Simulation summary

Formula, Symmetry, System, Method, High-frequency dielectric constant with the band gap corrected to the HSE06 value, Static relative permittivity ε_r with the bandgap opened to match HSE06
rutile-type magnesium hydride, -, carriers: holes, "PBEsol, with the gap widened to HSE06's", 3.7, 10.2
trigonal Pb2TeI2, P-3m1, carriers: electrons, "PBEsol, with the gap widened to HSE06's", 9.2, 49.2
trigonal WB2Se2S2, P3m1, carriers: holes, "PBEsol, with the gap widened to HSE06's", 8.6, 9.1